According to r²SCAN+rVV10, BiCu2Se3 (Cc) has a states at Fermi level with spin-orbit coupling of 0.61 per eV per atom. At the r²SCAN+rVV10 level, Ta2N(10-10) grown on ZrMo2(110), fit 2 shows a work of separation of 4.51 J/m², a shortest distance across of 2.06 Å and a contact potential of 0.139 eV. According to DFT (r2SCAN), Al3Se2S2 (#12) has a density of 3.78 g/cm³, an energy above competing phases of 176 meV/atom, a cohesive energy of 4.01 eV/atom and a states at Fermi level of 0.20 per eV per atom. At the PET-MAD-S 1.6 (machine-learned potential) level, zinc hexafluorotitanate (#225) (at 8 GPa) shows a volume of 13.5 Å³ per atom. At the DFT (r2SCAN) level, BiPt3O6 (#65) shows a unscreened plasma energy of free electrons of 2.42 eV, a least unscreened plasma energy over polarisations of 1.63 eV, a lowest plasmon of 7.94 eV, a sunlight absorbed by an opaque piece of 68 %, a daylight through a 10 nm film of 51 % and a width of hyperbolic range of 0.00 eV. According to hybrid DFT (HSE06), ordered AgAl0.5Ga0.5Te2 (#7) has a density of 5.539 g/cm³, a mean distance to the nearest neighbour of 2.675 Å, a lattice constant a of 7.552 Å, a lattice constant b of 9.027 Å, a lattice constant c of 7.554 Å and a β of the conventional cell of 106.7 °. According to hybrid DFT (HSE06), ZrRuSi (#189) (remark: doubtful: it includes the strain energy of another functional's geometry) has an energy of formation of -1.09 eV per atom. According to r²SCAN+rVV10, Pnma Ru4Si3(010) on P-3c1 Mg4Nb2O9(0001) has a shortest distance across of 2.24 Å and an interface dipole of 1.20 eV.